DFT results

We ran r2SCAN on MgZr2Cu (P4mm) and found that its total magnetic moment is 0.00 μB/formula unit.

We ran BLYP on thortveitite-type manganese(II) pyrophosphate (remark: in its own antiferromagnetic order) and found that its total magnetic moment is 0.00 μB/formula unit.